DFT results

crystal, space group, case, functional, result
rhombohedral Cd1 Hg1 Pb2 S3 Se1, No. 160, 1 + 1 superlattice, MS1, mean electron mass 0.21 electron masses
orthorhombic Li1 Nb4 O6, No. 47, -, DFT-r2SCAN, bulk modulus 195 GPa
triclinic Ni₂O(SO₄)₂·9H₂O, No. 1, -, r²SCAN+rVV10, density 2.43 g/cm³
orthorhombic Mo1 Nb1, No. 65, -, DFT-r2SCAN, bulk modulus 225 GPa